{"compound": "tetragonal Zr2Ta2NbAl15", "space_group": "P4/mmm", "method": "DFT (PBEsol)", "bulk modulus B_0 [GPa]": 123}
{"compound": "hexagonal Co3PdNi2", "space_group": "P-6m2", "method": "DFT (r2SCAN)", "calculated E_gap [eV]": 0.00}
{"compound": "monoclinic Ta2Ni7", "space_group": "C2/m", "method": "DFT (r2SCAN)", "NN Ni–Ni separation [angstrom]": 2.26, "d_NN(Ta–Ni) [angstrom]": 2.63}
{"compound": "trigonal Bi2In4S9", "space_group": "P-3c1", "system": "S_i", "method": "r2SCAN with HSE06 band edges", "remark": "further charges may be stable", "zero-phonon line for electron capture in charge state +2 [eV]": 1.10, "relaxation energy for electron capture in charge state +2 [eV]": 0.98}
{"compound": "tetragonal CSe2", "space_group": "P4_2/mnm", "system": "at 4.5 GPa", "method": "optB88-vdW", "remark": "without LO-TO splitting", "top zone-centre optical mode [1/cm]": 1242}
{"compound": "trigonal BaSb2O6", "space_group": "P-31m", "system": "n-type conduction", "method": "HSE06 + spin-orbit coupling", "Seebeck coefficient α for a doping density of 1e+18/cm³ at 600 K [uV/K]": -477, "Seebeck coefficient α for a doping density of 1e+19/cm³ at 600 K [uV/K]": -282, "Seebeck coefficient α for a doping density of 1e+20/cm³ at 600 K [uV/K]": -113}
{"compound": "tetragonal ordered Mg0.2Hg0.8S", "space_group": "I-4m2", "system": "n-type conduction", "method": "HSE06 + spin-orbit coupling", "Seebeck coefficient α for a doping density of 1e+18/cm³ at 600 K [uV/K]": -313, "Seebeck coefficient α for a doping density of 1e+19/cm³ at 600 K [uV/K]": -139, "Seebeck coefficient α for a doping density of 1e+20/cm³ at 600 K [uV/K]": -43}
{"compound": "RhPtCu2", "space_group": "R3m", "method": "hybrid DFT (HSE06)", "calculated E_gap [eV]": 0.00}
{"compound": "a-Si–Al–O–N (30.2 at.% Si, 11.2 at.% Al, 21.7 at.% O and 36.9 at.% N)", "method": "r2SCAN+rVV10", "remark": "a learned potential made the glass; this method failed its lab check; its conductivities tend to be low", "Allen–Feldman thermal conductivity κ_AF at T = 100 K [W m⁻¹ K⁻¹]": 0.493, "Allen–Feldman thermal conductivity κ_AF at T = 150 K [W m⁻¹ K⁻¹]": 0.793, "Allen–Feldman thermal conductivity κ_AF at T = 200 K [W m⁻¹ K⁻¹]": 1.02, "Allen–Feldman thermal conductivity κ_AF at T = 250 K [W m⁻¹ K⁻¹]": 1.20, "Allen–Feldman thermal conductivity κ_AF at T = 400 K [W m⁻¹ K⁻¹]": 1.50, "Allen–Feldman thermal conductivity κ_AF at T = 500 K [W m⁻¹ K⁻¹]": 1.61}
{"compound": "orthorhombic Ag2TeO4", "space_group": "Pbcn", "method": "DFT (r2SCAN)", "E_f [eV per atom]": -0.66}
{"compound": "tetragonal Ti2Fe2Pt2GaAl", "space_group": "P-4m2", "method": "DFT (r2SCAN)", "average Bader volume per Ti atom [Å^3]": 9.2, "average Bader volume per Fe atom [Å^3]": 13.8, "average Bader volume per Pt atom [Å^3]": 23.3, "average Bader volume per Ga atom [Å^3]": 12.6, "average Bader volume per Al atom [Å^3]": 6.2}
{"compound": "monoclinic AgCrO2", "space_group": "P2/c", "method": "r2SCAN + spin-orbit coupling", "Cr orbital moment for magnetization along [401] [μ_B]": -0.023, "orbital contribution to the Cr magnetic moment with spins oriented along [0.07 0 1] [μ_B]": -0.024}
{"compound": "monoclinic RbMnW2O8", "space_group": "C2/m", "method": "r2SCAN+U", "energy above hull (E_hull) [meV/atom]": 58, "calculated density [g cm⁻³]": 4.98}
{"compound": "KTbHgBr6", "space_group": "P-31c", "method": "r2SCAN+rVV10", "d_NN(Tb–Br) [angstrom]": 2.81, "d_NN(Hg–Br) [angstrom]": 2.82, "d_NN(K–Br) [angstrom]": 3.23}
{"compound": "orthorhombic Cu3Si", "space_group": "Imm2", "method": "DFT (r2SCAN)", "Cu 3d PDOS at E_F (states/eV/Cu atom)": 0.083, "Si 3p PDOS at E_F (states/eV/Si atom)": 0.28}
{"compound": "wurtzite ZnS", "system": "(10-10) face, ZnS-terminated, with ZnS beneath", "method": "DFT (r2SCAN)", "Zn surface-atom displacement along the outward normal, referenced to the slab center [angstrom]": -0.52, "S surface-atom displacement along the outward normal, referenced to the slab center [angstrom]": 0.14}
{"compound": "orthorhombic HoAsS", "space_group": "Pnma", "system": "at 300 K", "method": "DFT (r2SCAN)", "median group velocity v_g of the heat carriers in the most thermally resistive direction [km s⁻¹]": 1.9, "median phonon lifetime (heat-carrying modes, minimum-κ direction) [ps]": 18}
{"compound": "monoclinic Sr3TaF11", "space_group": "P2_1/c", "system": "element: F, temperature: 800, vacancies: 0", "method": "PET-MAD corrected by r2SCAN+rVV10, by classical dynamics", "Arrhenius activation energy of fluorine diffusivity in the pristine bulk crystal from MD simulations using a DFT-corrected machine-learning potential [eV]": 0.83}
{"compound": "ilmenite-type MnSnO3", "space_group": "R-3", "method": "r2SCAN+U", "C15 [GPa]": -0.6}
{"compound": "a-Al25.6Y14.4O60", "method": "r2SCAN+rVV10", "remark": "a learned potential made the glass", "mass density (ρ) [g cm⁻³]": 3.96}
{"compound": "Ba3ZrNb5O12", "space_group": "P4/nmm", "method": "DFT (r2SCAN)", "(ρλ)_max (worst transport axis) [×10⁻¹⁶ Ω m²]": 677}
{"compound": "NiSc2Se5", "space_group": "P21/m", "method": "r2SCAN+rVV10", "E_f [eV per atom]": -1.30}
{"compound": "tetragonal C4H20FO4P", "space_group": "I4_1/a", "method": "r2SCAN+rVV10", "EFG tensor eigenvalue V_zz for C [×10²¹ V/m²]": 1.09, "EFG asymmetry parameter η at the C site": 0.15, "EFG tensor eigenvalue V_zz for P [×10²¹ V/m²]": -0.039, "EFG asymmetry parameter η at the P site": 0.00, "EFG tensor eigenvalue V_zz for O [×10²¹ V/m²]": -12.5, "EFG asymmetry parameter η at the O site": 0.84}
{"compound": "K3SmNb2O8", "space_group": "P-3m1", "method": "hybrid DFT (HSE06)", "remark": "4f levels left out", "calculated smallest valence-to-conduction band separation at the same k-point [eV]": 5.94}
{"compound": "tetragonal Sr2FeAlO6", "space_group": "P4/mmm", "system": "Ge_Al, 1 in 4", "method": "hybrid DFT (HSE06)", "maximum spin magnetic moment on a single atom [μ_B]": 3.227}
{"compound": "Fm-3m Na2S(110) on Ibam Ba2ZnAs2(010)", "method": "r2SCAN+rVV10 with HSE06 band edges", "hole barrier from Na2S into Ba2ZnAs2 [eV]": -2.66, "electron barrier from Ba2ZnAs2 into Na2S [eV]": -0.189}
{"compound": "CdPbN2", "space_group": "I-42d", "method": "DFT (PBEsol)", "modulus of rigidity (Hill average) [GPa]": 36.71, "isotropic Young's modulus in the Voigt–Reuss–Hill (VRH) scheme [GPa]": 98.99, "elastic stiffness coefficient c11 [GPa]": 133.4, "elastic stiffness coefficient c12 [GPa]": 97.10, "elastic stiffness coefficient c13 [GPa]": 95.80, "elastic stiffness coefficient c33 [GPa]": 134.4}
{"compound": "HfRuIrGa", "space_group": "F-43m", "method": "DFT (LDA)", "isotropic Poisson ratio (VRH)": 0.305, "aggregate compressional wave velocity V_P [km s⁻¹]": 5.136, "transverse acoustic velocity v_T in polycrystalline form [km s⁻¹]": 2.723, "elastic Debye temperature θ_D [K]": 369.4}
{"compound": "tetragonal Ti4WPd3", "space_group": "P4/mmm", "method": "DFT (r2SCAN)", "bare intraband plasma frequency ħω_p [eV]": 3.94, "minimum unscreened plasma energy over polarizations [eV]": 2.82, "lowest plasmon energy ħω_pl [eV]": 11.78, "plasmonic FOM (−Re ε/Im ε) at 633 nm": 0.15, "solar energy absorption of an opaque layer [%]": 38, "luminous transmittance T_lum for a 10 nm thin film [%]": 27}
{"compound": "triclinic SrBi4Fe5O15", "space_group": "P1", "method": "r2SCAN+U", "effective mass of electrons at an angle of 5° to the crystallographic a axis [m_0]": 0.75, "conduction-band effective mass at 3° to the b direction [m_0]": 2.3}
{"compound": "monoclinic Ag2IrF8", "space_group": "C2/m", "method": "r2SCAN+rVV10", "remark": "metallic, and in good metals electrons carry most of the heat", "Pugh's ratio B/G": 4.04, "longitudinal acoustic velocity [km s⁻¹]": 2.87, "transverse speed of sound [km s⁻¹]": 1.24, "Debye-averaged speed of sound [km s⁻¹]": 1.40, "θ_Debye [K]": 173, "amorphous limit of the lattice thermal conductivity [W m⁻¹ K⁻¹]": 0.51}
{"compound": "monoclinic C3H7N2O4PS", "space_group": "P2_1/c", "method": "r2SCAN+rVV10", "average Bader volume per C atom [Å^3]": 10.0, "average Bader volume per H atom [Å^3]": 3.0, "average Bader volume per P atom [Å^3]": 2.9, "average Bader volume per O atom [Å^3]": 17.6, "average Bader volume per N atom [Å^3]": 15.7, "average Bader volume per S atom [Å^3]": 24.5}